Calculated properties

zirconium thallium carbide Zr₇Tl₂C₆ (R3̄m)
functional: r2SCAN
magnetic moment: 0.00 μB/formula unit

lithium calcium copper nitride LiCaCu₂N₂ (P4̄m2)
functional: r2SCAN
remark: the magnetic order is undecided
magnetic moment: 1.00 μB/formula unit

lithium magnesium germanide Li₈MgGe (Pmm2)
functional: PBE
magnetic moment: 0.00 μB/formula unit

copper magnesium oxide Cu₂Mg₇O₉ (I4/mmm)
functional: HSE06
remark: the magnetic order is undecided
magnetic moment: 0.00 μB/formula unit

CsInBr3 (Fm-3m)
functional: HSEsol
magnetic moment: 0.00 μB/formula unit

manganese cobalt silicide Mn₂CoSi (P4/nmm)
functional: r2SCAN
magnetic moment: 3.0 μB/formula unit

ReAgAl intermetallic (P4/nmm)
functional: PBE
magnetic moment: 0.00 μB/formula unit

C₂H₉CoNO₇P₂ (P1̄)
functional: r2SCAN+U+rVV10
magnetic moment: 0.00 μB/formula unit

vanadium copper silicide VCuSi₂ (P4/nmm)
functional: PBEsol
magnetic moment: 0.00 μB/formula unit

UIr3B2 (P6/mmm)
functional: PBEsol
remark: other calculations of this phase find no net moment
magnetic moment: 1.91 μB/formula unit

Na2TlSb (Fm-3m)
functional: r2SCAN+rVV10
magnetic moment: 0.00 μB/formula unit

iron nickel boride Fe₂NiB (Pnma)
functional: r2SCAN-L
magnetic moment: 4.44 μB/formula unit

PbGaO(BO3) (P21/m)
functional: r2SCAN
magnetic moment: 0.00 μB/formula unit

vanadium aluminum boride VAlB (Cmcm)
functional: r2SCAN
remark: the magnetic order is undecided
magnetic moment: 0.2 μB/formula unit

Sc2Rh3In (P-3m1)
functional: r2SCAN
magnetic moment: 0.00 μB/formula unit

Pb₂SbVO₆ (Pmm2)
functional: PBE
magnetic moment: 0.43 μB/formula unit